Q: What does r²SCAN+rVV10 give for Ba2SiS4 (space group Pnma) (at 300 K)?
A: The cubic force at classical thermal amplitudes (% of harmonic) is 18, the four-phonon scattering as a percentage of all scattering of heat-carrying phonons is 19 and the wave-like tunneling share of κ_L in percent is 38.

Task: estimate the r²SCAN result for rhombohedral MnNi4Ga3 (space group R-3m, #166).
Answer: 3d orbital population per Mn atom (occupied states) 5.6, Mn 3d-band center vs. E_F (occupied states) -3.10 eV, 3d orbital population per Ni atom (occupied states) 8.9, Ni 3d-band center vs. E_F (occupied states) -2.22 eV, 4s orbital population per Ga atom (occupied states) 1.2 and Ga 4s-band center vs. E_F (occupied states) -7.74 eV

Q: What does r²SCAN give for orthorhombic lithium orthoniobate (space group Pmn21, #31) (remark: signs depend on the cell's orientation)?
A: The piezoelectric polarisation per unit strain, e15 is -0.15 C m⁻², the piezoelectric polarisation per unit strain, e24 is -0.17 C m⁻², the piezoelectric polarisation per unit strain, e31 is -0.29 C m⁻², the piezoelectric polarisation per unit strain, e32 is -0.24 C m⁻² and the piezoelectric polarisation per unit strain, e33 is 1.30 C m⁻².

Q: What does r²SCAN+rVV10 give for monoclinic BaCa2MgCl8 (space group P2/m, #10)?
A: The electron effective mass is 0.61 m₀.

Task: estimate the r²SCAN+rVV10 result for rhombohedral Lu3Pd4 (space group R-3, #148).
Answer: bulk modulus B 117 GPa

Q: What does r²SCAN+rVV10 shifted to the HSE06 gap give for triclinic C26H24CuF2N4O8 (space group P-1, #2)?
A: The long-wavelength index of refraction is 1.69, the electronic dielectric constant is 2.84, the real refractive index (589 nm) is 1.72, the zero-frequency electronic birefringence Δn(0) is 0.308, the double refraction for 589 nm light is 0.336 and the ν_d is 32.

Q: What does r²SCAN and r²SCAN+rVV10 give for Hg2BeTe3 (space group Cmc21) (remark: signs depend on the cell's orientation)?
A: The r33 (electronic contribution) is -6.53 pm/V, the r13 (electronic contribution) is 2.59 pm/V, the r23 (electronic contribution) is 2.93 pm/V, the r51 (electronic contribution) is 2.72 pm/V and the r42 (electronic contribution) is 3.09 pm/V.

Q: What does r²SCAN with HSE06 band edges give for a C-on-P substitution (C_P) in cubic Ga4AsP3 (space group P-43m, #215) (at the allowed chemical potentials that minimize its formation energy)?
A: The energy of formation for net charge 0 with the electron chemical potential at the VBM is 2.21 eV and the energy of formation for net charge -1 with the electron chemical potential at the VBM is 2.26 eV.